DFT results

compound & symmetry & case & expt. & theory & remark & relative DMFT spectral weight of the magnetic ions at the poorer gap edge (taken as 0 for no gap or a gap set by a wide band) [%] & electronic heat capacity coefficient by DMFT [mJ/(mol K²)] \\
\hline
SnFe6La12 & No. 204 & double counting: fixed, bands: pbesol, kelvin: 600 & - & PBEsol+DMFT at 600 K with a fixed double counting & - & 0.00 & 260 \\
Ni2Pd3 & P-3m1 & double counting: fixed, bands: r2scan, kelvin: 600 & - & r2SCAN+DMFT at 600 K with a fixed double counting & - & 0.00 & 68.0 \\
VNiTe2 & No. 53 & double counting: fixed, bands: pbesol, kelvin: 600 & - & PBEsol+DMFT at 600 K with a fixed double counting & - & 0.00 & 9.2 \\
PtNi3Ta4B4 & No. 6 & double counting: fixed, bands: r2scan, kelvin: 600 & - & r2SCAN+DMFT at 600 K with a fixed double counting & - & 0.00 & 2 \\
Sn13Co2 & No. 2 & - & - & PBEsol+DMFT at 600 K with a fixed double counting & - & 0.00 & 14.7 \\
V2LiN3 & No. 63 & - & - & r2SCAN+DMFT at 600 K with a fixed double counting & - & 0.00 & 11.16 \\
alpha-AlTi3C2 & - & - & Sommerfeld coefficient = 4.5 mJ/(mol K²) (MAX phase, low-temperature heat capacity) & r2SCAN+DMFT at 600 K with a fixed double counting & - & 0.00 & 4.08 \\
NiV6Ge & No. 200 & double counting: fixed, bands: r2scan, kelvin: 600 & - & r2SCAN+DMFT at 600 K with a fixed double counting & - & 0.00 & 51.2 \\
GaCoSc & No. 189 & double counting: fixed, bands: pbesol, kelvin: 600 & - & PBEsol+DMFT at 600 K with a fixed double counting & - & 0.00 & 6.9 \\
VErGe & No. 129 & double counting: fixed, bands: pbesol, kelvin: 600 & - & PBEsol+DMFT at 600 K with a fixed double counting & 4f levels left out & 0.00 & 15.3 \\
CuVTi & No. 129 & - & - & r2SCAN+DMFT at 600 K with a fixed double counting & - & 0.00 & 8.1 \\
Mg2Fe5Cu2CdAl6 & P4/mmm & double counting: fixed, bands: pbesol, kelvin: 600 & - & PBEsol+DMFT at 600 K with a fixed double counting & - & 0.00 & 80 \\